Calculated properties

- La2GaAlSe6 [P4/mmm]: DFT (PBEsol) unit cell volume 236.1 Å³, number of formula units Z 1, volume per atom 23.61 Å³
- CsWBr6 [C2/c]: r2SCAN+U+rVV10 unit cell volume (Z = 4) 1030 Å³
- tungsten tetrachloride [C2/m]: revPBE unit cell volume (20 atoms) 776.2 Å³
- Zr2MnPt [P4/mmm]: r2SCAN meta-GGA cell volume 74.36 Å³, number of formula units Z 1
- HfZr3O8 [P-42m]: DFT (PBE) unit-cell volume 137.6 Å³, number of atoms in the cell 12, volume per atom 11.47 Å³
- Nb3Pd2Al3 [P-62m]: HSE12s volume of the conventional unit cell (Z = 1) 133.5 Å³, volume per atom 16.69 Å³
- RhSn2 [I4/mcm]: r2SCANh unit cell volume (Z = 4) 233.0 Å³
- U3Ir4Ge4 [Immm]: DFT (PBEsol) volume of the unit cell 394.5 Å³, number of atoms in the cell 22
- TiSiGe [Fdd2]: DFT (PBEsol) cell volume V (Z = 8) 351.3 Å³, volume per atom 14.64 Å³
- AgY2Ge2 [P4/mbm]: PET-OMat-S (machine-learned potential) unit cell volume (Z = 2) 219.1 Å³, volume per atom 21.91 Å³
- halite (sodium chloride): r2SCAN meta-GGA unit cell volume (Z = 4) 174.3 Å³
- Er2ZrNi2 [R-3]: r2SCAN meta-GGA conventional cell volume (hexagonal axes, 45 atoms) 909.0 Å³
- Ba3Cr2O8 [C2]: r2SCAN meta-GGA unit cell volume (Z = 2) 407.7 Å³
- AuAg4Sn [Pm]: N12 volume of the conventional unit cell (6 atoms) 109.1 Å³, volume per atom 18.18 Å³
- α-sodium aluminate: r2SCAN meta-GGA unit-cell volume (hexagonal axes) 112.7 Å³, number of atoms in the cell 12
- C15 SrIr2: WC volume of the conventional unit cell 449.6 Å³, number of formula units Z 8